First-principles data

With r2SCAN+rVV10, we obtain for Cs2HgGeTe4 (space group I-42m) a quadrupole coupling size (Ge) of 7.53 MHz, a highest NQR line (Ge) of 1.26 MHz, a field gradient Vzz (Te) of 52.3 ×10²¹ V/m² and a field gradient's asymmetry (Te) of 0.85.

With HSE06, we obtain for PtCu5Ni (space group P1) (remark: doubtful: it includes the strain energy of another functional's geometry) a formation energy of -0.05 eV/atom.

With r2SCAN, we obtain for Cs2PbCuF6 (space group Fm-3m) a nearest neighbours (Cu–F) of 2.05 Å, a nearest neighbours (Pb–F) of 2.44 Å and a nearest neighbours (Cs–F) of 3.18 Å.

Calculations on rhombohedral GeTe with HSE06 yield a computed least direct gap of 0.98 eV.

Calculations on BaMn2Am2O7 (space group I4/mmm) with r2SCAN+U yield a volume of 12.9 Å³/atom.

With r2SCAN, we obtain for the N impurity in Cu at T = 400 K a free energy of segregation to grain boundaries of -0.633 eV, a segregation energy at the deepest site of -0.872 eV and a volume added per dissolved atom of 9.88 Å³.

With r2SCAN, we obtain for Cs2Pt3S4 (space group Fmmm) a bulk modulus of 26 GPa.

With r2SCAN, we obtain for LaEuPd4P4 (space group P4/mmm) a states at the Fermi level per eV per atom of its element (La 5d) of 0.35, a states at the Fermi level per eV per atom of its element (La 4f) of 0.093, a states at the Fermi level per eV per atom of its element (Eu 5d) of 0.24, a states at the Fermi level per eV per atom of its element (Eu 4f) of 1.27, a states at the Fermi level per eV per atom of its element (Pd 4d) of 0.26 and a states at the Fermi level per eV per atom of its element (P 3p) of 0.28.

Calculations on LaGeS3 (space group P21/c) with r2SCAN yield an electrons per atom (filled shells, S 3p) of 4.6 and a band centre from the valence band top (filled shells, S 3p) of -2.33 eV.

With r2SCAN+rVV10, we obtain for Li2BeSe2 (space group Ibam) a shear modulus of 22 GPa and a Young's modulus of 57 GPa.

Calculations on Pb6Se3TeS2 (space group C2/m) with PET-OMAD-S (machine-learned potential) yield a lowest optical phonon at the zone centre (negative if imaginary) of -37.51 cm⁻¹.

With HSE06+SOC, we obtain for free holes in ordered Ba0.5Ca0.5Te (space group R-3m) a highest power factor over relaxation time (300 K) of 5.0 ×10¹⁰ W/(m K² s), a highest power factor over relaxation time (600 K) of 14 ×10¹⁰ W/(m K² s) and a highest power factor over relaxation time (900 K) of 26 ×10¹⁰ W/(m K² s).

With r2SCAN, we obtain for ZrZnAl (space group Imma) a volume of 17.0 Å³/atom.

Calculations on Cd2GeAs4 (space group Pnma) with r2SCAN+SOC (remark: The undoped crystal's own electrons and holes change the coefficient by 10 μV/K or more up to 10¹⁸ per cm³ at 600 K and up to 10¹⁹ at 900 K, and the second set's often at heavier doping and lower temperature too. Those values, of which some even have their sign reversed, hang on the gap, and on giving electrons and holes the same relaxation time. r2SCAN usually makes a gap too narrow. HSE06 gives these bands a gap of 0.66 eV) yield a undoped conductivity over relaxation time (c, 300 K) of 0.0012 ×10¹⁸ per Ω m s, a undoped conductivity over relaxation time (c, 600 K) of 0.13 ×10¹⁸ per Ω m s and a undoped conductivity over relaxation time (c, 900 K) of 0.76 ×10¹⁸ per Ω m s.

With HSE06, we obtain for BaCdAl2Si (space group Imm2) (remark: doubtful: it includes the strain energy of another functional's geometry) a formation energy of -0.27 eV/atom.

Calculations on Cu2O(111) surface (space group Fd-3m) (terminated by half a plane of Cu, with O beneath, from the bulk band edges) with HSE06 yield a surface electron affinity of 2.53 eV. Measurements on Cu2O (cuprite, Pn-3m) find a surface electron affinity of 3.1 eV (300 K, approximate value).

With r2SCAN with the coupling to phonons, we obtain for TiNi3Al2 (space group P-3m1) a Sommerfeld coefficient γ in r2SCAN, with any correction for spin-orbit coupling of 10.81 mJ/(mol K²).

Calculations on Sr2FeCrO6 (space group P1) with r2SCAN+U yield a bulk modulus of 144 GPa.

Calculations on ZrPd2 (space group I4/mmm) with MACE-MPA-0 (machine-learned potential) yield a lowest optical phonon at the zone centre (negative if imaginary) of 98.14 cm⁻¹.

Calculations on Ca2W3O8 (space group Cm) with AMSET without the carriers' screening of phonons (r2SCAN's bands fitted to HSE06's, with spin-orbit coupling) yield a mobility of electrons at 900 K by AMSET of 1 cm²/(V s), a peak power factor with electrons at 900 K by AMSET of 2.3 μW/(cm K²), a Seebeck coefficient with 10¹⁹ electrons per cm³ at 900 K by AMSET of -590 μV/K, a peak figure of merit with electrons at 900 K for an assumed lattice of 0.20, a mobility of electrons at 900 K by AMSET along the second-best axis of 0.0 cm²/(V s) and a rate at which polar phonons scatter electrons in the pure crystal at 900 K of 684.1 per ps.

With SCAN, we obtain for hexagonal close-packed Ru a lattice constant a of 2.696 Å and a lattice constant c of 4.243 Å. In experiments on it, a = 2.71 Å (hcp).

Calculations on Tl2BaThBr8 (space group Pmmm) with r2SCAN+rVV10 yield a volume of 35.3 Å³/atom.

Calculations on CaZn3Si2 (space group C2/m) with r2SCAN yield a formation energy of -0.21 eV/atom.

With r2SCAN, we obtain for full-Heusler ScPt2Sn an interband ε2 (0.5 eV) of 73, an interband ε2 (0.75 eV) of 51, an interband ε2 (1 eV) of 34, an interband ε2 (1.25 eV) of 26, an interband ε2 (1.5 eV) of 16 and an interband ε2 (2 eV) of 5.9.

With PET-OMat-S (machine-learned potential), we obtain for V5Mo3 (space group Pmm2) a lowest optical phonon at the zone centre (negative if imaginary) of 129.4 cm⁻¹.

Calculations on Sr2YAgSe4 (space group P2/m) with optB88-vdW yield a formation energy of -1.67 eV/atom.

Calculations on a neutral Ta-on-Ni antisite in TaNi (space group P4/mmm) (32-atom cell) with PBEsol yield a density of states within about 0.4 eV of the Fermi level of 0.919 states/eV per atom.

Calculations on CaMgPd2Si2 (space group P-3m1) with PET-OMAD-S (machine-learned potential) yield a formation energy of -0.72 eV/atom.

With r2SCAN+rVV10, we obtain for ZnRh2Te4 (space group Fd-3m) (absolute temperature 300 K) a cubic forces at classical thermal displacements percent of harmonic of 17, a four phonon percent of heat carrying phonons scattering of 5 and a tunnelling percent of conductivity of 2.

Calculations on Ca5LaAg6 (space group Cmmm) with r2SCAN yield a volume of 25.5 Å³/atom.

Calculations on 1T-Ta2CS2 (space group P-3m1) with r2SCAN+rVV10 yield a states at the Fermi level per eV per atom of its element (Ta 5d) of 0.36, a states at the Fermi level per eV per atom of its element (C 2p) of 0.11 and a states at the Fermi level per eV per atom of its element (S 3p) of 0.21.

With r2SCAN+SOC, we obtain for holes in CaSc2Te4 (space group P2/m) (remark: The undoped crystal's own electrons and holes change the coefficient by 10 μV/K or more up to 10¹⁸ per cm³ at 300 K, up to 10¹⁹ at 600 K and up to 10²⁰ at 900 K, and the second set's often at heavier doping and lower temperature too. Those values hang on the gap, and on giving electrons and holes the same relaxation time. r2SCAN usually makes a gap too narrow. HSE06 gives these bands a gap of 0.54 eV) a Seebeck coefficient at 300 K (doping 1e+18 per cm³) of 311 μV/K, a Seebeck coefficient at 300 K (doping 1e+19 per cm³) of 155 μV/K and a Seebeck coefficient at 300 K (doping 1e+20 per cm³) of 59 μV/K.